First-principles data

r2SCAN+rVV10 predicts that KBaSbS4 (space group P21/m) has an E_above_hull of 19 meV atom⁻¹, a cohesive energy (E_coh) of 3.84 eV atom⁻¹, a crystal density of 3.38 g/cm3 and a SOC-corrected formation energy of -1.228 eV atom⁻¹.
HSE06+D3(BJ) gives a sheet of PdZrMoSe6 (space group Cm) (2 layers) a theoretical band-gap energy of 0.00 eV.
HSE06 predicts that the neutral Al_Hf defect in Hf3Au2CuAl3 (space group P31m) (27-atom cell, from the pure elements) (remark: doubtful: it includes the strain energy of another functional's geometry) has an energy of formation of 0.92 eV.
r2SCAN+D3(BJ) gives BaVPO6 (space group P312) a softest optical mode frequency at q = 0 (negative if unstable) of -103.4 cm⁻¹, an average ε_∞ of 4.312 and a n_avg (long-wavelength limit, mean over directions) of 2.077.